First-principles data

Q: What does HSE06 hybrid DFT give for CsNaSe [P4/nmm]?
A: The theoretical minimum direct band gap is 3.11 eV.

Task: estimate the r2SCAN meta-GGA result for GeNb2O7 [C2].
Answer: theoretical minimum direct band gap 3.52 eV

Task: estimate the HSE06 hybrid DFT result for CsRbPtAs2 [Cmcm].
Answer: theoretical minimum direct band gap 1.51 eV

Task: estimate the HSE06 hybrid DFT result for LiScZrO4 [Pnma].
Answer: theoretical minimum direct band gap 5.55 eV

Task: estimate the HSE06 hybrid DFT result for KMgSb [P4/nmm].
Answer: theoretical minimum direct band gap 1.90 eV

Task: estimate the HSE06 hybrid DFT result for CsHg2Cl5 [C2/m].
Answer: theoretical minimum direct band gap 3.80 eV

Task: estimate the HSE06 hybrid DFT result for ZnNiF6 [P312].
Answer: theoretical minimum direct band gap 4.04 eV

Q: What does HSE06 hybrid DFT give for Bi2TeS2 [R3m]?
A: The theoretical minimum direct band gap is 1.36 eV.

Q: What does HSE06 hybrid DFT give for Li4IrO4 [Pmmm]?
A: The theoretical minimum direct band gap is 1.55 eV and the mass per unit volume is 4.94 g/cm3.

Task: estimate the HSE06 hybrid DFT result for Nb3TeBr4Cl3 [P3m1].
Answer: theoretical minimum direct band gap 1.59 eV

Q: What does HSE06 hybrid DFT give for Li2InGaTe4 [I-4]?
A: The theoretical minimum direct band gap is 2.47 eV.

Q: What does r2SCAN+U give for Na2NiTiO4 [P2/c]?
A: The theoretical minimum direct band gap is 3.34 eV.